When trigonal Ca2Au3 (space group P-3m1, No. 164) is calculated with DFT-PBEsol (remark: without LO-TO splitting), the top optical phonon is 199 cm⁻¹. We ran r²SCAN+U on trigonal MnSnTeO6 (space group P321, No. 150) (remark: without LO-TO splitting) and found that its top optical phonon is 772 cm⁻¹. We ran DFT-r2SCAN on trigonal BiMgRuO6 (space group P-31c, No. 163) (remark: without LO-TO splitting) and found that its top optical phonon is 665 cm⁻¹. When monoclinic ThTa2O7 (space group C2/m, No. 12) is calculated with DFT-HSE06 (remark: without LO-TO splitting), the top optical phonon is 832 cm⁻¹.